Calculated properties

Compound, Symmetry, Case, Theory, Result
CuCr2O4, "I4_1/amd, tetragonal", "(110)-oriented surface, terminated by 2 O, with 2 Cr beneath and, on the other side, Cu-terminated, with 2 O beneath", DFT-r2SCAN, mean surface energy γ 1.53 J/m^2; mean direction-averaged surface stress (tensile positive) -1.5 N/m
La8Ge3Se5, "R-3m, rhombohedral", "(10-11)-oriented surface, terminated by GeSe (out of GeSe3), with 4 La beneath and, on the other side, terminated by 2 Se (out of GeSe3), with 4 La beneath", r²SCAN+rVV10, mean surface energy γ 1.42 J/m^2; mean direction-averaged surface stress (tensile positive) -0.1 N/m
MnCrGeO6, "P4_2nm, tetragonal", "(100)-oriented surface, terminated by 3 O, with MnCrGe beneath", r²SCAN+U, mean surface energy γ 1.32 J/m^2; position of filled surface states above the valence band edge 0.53 eV; mean direction-averaged surface stress (tensile positive) 1.5 N/m
B2 VRu, Pm-3m, "(100) surface, ending in Ru over V and, on the other side, ending in V over Ru", DFT-r2SCAN, mean surface energy γ 2.64 J/m^2; mean direction-averaged surface stress (tensile positive) 2.6 N/m
ZrWMo, "Imma, orthorhombic", "(101)-oriented surface, W2Mo-terminated, with Zr beneath and, on the other side, Zr-terminated, with Mo beneath", DFT-r2SCAN, mean surface energy γ 3.05 J/m^2; mean direction-averaged surface stress (tensile positive) 2.3 N/m
Ti7MoN8, "Fm-3m, cubic", "(111)-oriented surface, terminated by half a layer of Ti, with 4 N beneath", DFT-r2SCAN, mean surface energy γ 3.06 J/m^2; mean direction-averaged surface stress (tensile positive) -0.4 N/m
MgIr2, P63/mmc, "(0001) surface, ending in half a plane of Mg over Ir and, on the other side, ending in half a plane of Mg over 3 Ir", DFT-r2SCAN, mean surface energy γ 2.22 J/m^2; mean direction-averaged surface stress (tensile positive) 2.5 N/m
BaIr2GaP, "I4mm, tetragonal", "(001)-oriented surface, Ba-terminated, with P beneath and, on the other side, Ga-terminated, with 2 Ir beneath", DFT-r2SCAN, mean surface energy γ 0.94 J/m^2; mean direction-averaged surface stress (tensile positive) 0.3 N/m
AgCuIn2S4, "I-4, tetragonal", "(101)-oriented surface, S-terminated, with In beneath and, on the other side, Cu-terminated, with S beneath", DFT-r2SCAN, mean surface energy γ 0.46 J/m^2; mean direction-averaged surface stress (tensile positive) 0.0 N/m
HfPtAl, "P-62m, hexagonal", "(0001)-oriented surface, Pt2Al3-terminated, with Hf3Pt beneath and, on the other side, Hf3Pt-terminated, with Pt2Al3 beneath", DFT-r2SCAN, mean surface energy γ 2.14 J/m^2; mean direction-averaged surface stress (tensile positive) 1.6 N/m
LaRh6Ge4, "P-6m2, hexagonal", "(0001)-oriented surface, Rh3Ge3-terminated, with LaRh3Ge beneath and, on the other side, LaRh3Ge-terminated, with Rh3Ge3 beneath", DFT-r2SCAN, mean surface energy γ 1.89 J/m^2; mean direction-averaged surface stress (tensile positive) 2.7 N/m
Y3ZnN, "Pm-3m, cubic", "(100)-oriented surface, Y2N-terminated, with YZn beneath and, on the other side, YZn-terminated, with Y2N beneath", DFT-r2SCAN, mean surface energy γ 1.07 J/m^2; mean direction-averaged surface stress (tensile positive) 0.8 N/m
Fe2AlB2 MAB phase, -, "(001)-oriented surface, AlB2-terminated, with 2 Fe beneath and, on the other side, terminated by 2 Fe, with AlB2 beneath", DFT-r2SCAN, mean surface energy γ 3.22 J/m^2; mean direction-averaged surface stress (tensile positive) 0.8 N/m
La4PtAu3, "Pmm2, orthorhombic", "(001)-oriented surface, La-terminated, with Au beneath", DFT-r2SCAN, mean surface energy γ 0.74 J/m^2; mean direction-averaged surface stress (tensile positive) 0.9 N/m
Sc7CBr12, "R3, rhombohedral", "(11-20)-oriented surface, Br-terminated, with Br and Br beneath", r²SCAN+rVV10, mean surface energy γ 0.26 J/m^2; mean direction-averaged surface stress (tensile positive) 0.0 N/m
Sc3Te4, "C2/m, monoclinic", "(001)-oriented surface, Te-terminated, with Sc beneath and, on the other side, Sc-terminated, with Te beneath", r²SCAN+rVV10, mean surface energy γ 0.93 J/m^2; mean direction-averaged surface stress (tensile positive) 0.6 N/m
BeGeAsP, "I2_12_12_1, orthorhombic", "(110)-oriented surface, P-terminated, with BeGe beneath and, on the other side, As-terminated, with BeGe beneath", DFT-r2SCAN, mean surface energy γ 1.01 J/m^2; E_CBM − ESS (lowest unoccupied surface state) 0.48 eV; mean direction-averaged surface stress (tensile positive) 0.6 N/m
Y2RhSi3, "P6_3/mmc, hexagonal", "(0001)-oriented surface, Rh-terminated, with 6 Si beneath and, on the other side, terminated by 4 Y, with Rh beneath", DFT-r2SCAN, mean surface energy γ 1.88 J/m^2; mean direction-averaged surface stress (tensile positive) 1.2 N/m
BaAgSn3, "I4mm, tetragonal", "(101)-oriented surface, Sn-terminated, with Ag beneath and, on the other side, Ba-terminated, with Sn and Sn beneath", DFT-r2SCAN, mean surface energy γ 0.64 J/m^2; mean direction-averaged surface stress (tensile positive) 0.3 N/m
CeCo3B2, "P6/mmm, hexagonal", "(0001)-oriented surface, terminated by 3 Co, with CeB2 beneath and, on the other side, CeB2-terminated, with 3 Co beneath", DFT-r2SCAN, mean surface energy γ 2.28 J/m^2; mean direction-averaged surface stress (tensile positive) 2.8 N/m
La6FeCoIn2, "I4mm, tetragonal", "(101)-oriented surface, La3In-terminated, with Fe beneath and, on the other side, Co-terminated, with La3In and Fe beneath", DFT-r2SCAN, mean surface energy γ 0.82 J/m^2; mean direction-averaged surface stress (tensile positive) 0.2 N/m
ZnSnSbAs, "Cc, monoclinic", "(11-1)-oriented surface, terminated by half a layer of Zn, with As and Zn beneath and, on the other side, terminated by half a layer of Zn, with Sb beneath", r²SCAN+rVV10, mean surface energy γ 0.79 J/m^2; mean direction-averaged surface stress (tensile positive) 1.0 N/m
NpOs2, Fd-3m, "(111) surface, ending in 3 Os over Np and, on the other side, ending in Np over Os", DFT-r2SCAN, mean surface energy γ 2.52 J/m^2; mean direction-averaged surface stress (tensile positive) 3.5 N/m
ScRu2Al, "P4/mmm, tetragonal", "(001)-oriented surface, ScAl-terminated, with 2 Ru beneath and, on the other side, terminated by 2 Ru, with ScAl beneath", DFT-r2SCAN, mean surface energy γ 2.24 J/m^2; mean direction-averaged surface stress (tensile positive) -0.2 N/m
Y6Al2O, Fm-3m, "(100) surface, ending in Y4O over Y2Al2 and, on the other side, ending in Y2Al2 over Y4O", DFT-r2SCAN, mean surface energy γ 1.02 J/m^2; mean direction-averaged surface stress (tensile positive) 1.4 N/m
CuCo2S4, Fd-3m, "(111) surface, ending in Co over Cu and, on the other side, ending in Cu over 3 S", DFT-r2SCAN, mean surface energy γ 1.15 J/m^2; mean direction-averaged surface stress (tensile positive) 0.1 N/m
SrNb5Se8, "C2/m, monoclinic", "(100)-oriented surface, terminated by 1.5 Se (out of 2 Se), with Nb beneath and, on the other side, terminated by 0.5 Se (out of 2 Se), with SrNb, 2 Se and Nb beneath", DFT-r2SCAN, mean surface energy γ 1.00 J/m^2; mean direction-averaged surface stress (tensile positive) 0.0 N/m
TiPt5Ga, "P4/mmm, tetragonal", "(101)-oriented surface, Pt-terminated, with Pt and TiGa beneath and, on the other side, Pt-terminated, with Pt and Pt beneath", DFT-r2SCAN, mean surface energy γ 2.21 J/m^2; mean direction-averaged surface stress (tensile positive) 1.8 N/m
LaAsO, "P2_1/m, monoclinic", "(001)-oriented surface, La-terminated, with O beneath and, on the other side, As-terminated, with As beneath", DFT-r2SCAN, mean surface energy γ 0.93 J/m^2; mean direction-averaged surface stress (tensile positive) 0.2 N/m
CaSi3, "I4/mmm, tetragonal", "(001)-oriented surface, terminated by 2 Ca, with Ca beneath and, on the other side, Ca-terminated, with 4 Si beneath", DFT-r2SCAN, mean surface energy γ 0.91 J/m^2; mean direction-averaged surface stress (tensile positive) 0.9 N/m
CuMn3(PO4)4, "Pm, monoclinic", "(011)-oriented surface, O-terminated, with O, P, 2 O and Cu beneath and, on the other side, O-terminated, with O, P, 2 O and Mn beneath", DFT-r2SCAN, mean surface energy γ 0.80 J/m^2; mean direction-averaged surface stress (tensile positive) -1.8 N/m
Co5Al4Si, "P4/mmm, tetragonal", "(100)-oriented surface, terminated by 5 Co, with Al4Si beneath and, on the other side, Al4Si-terminated, with 5 Co beneath", DFT-r2SCAN, mean surface energy γ 2.71 J/m^2; mean direction-averaged surface stress (tensile positive) 2.5 N/m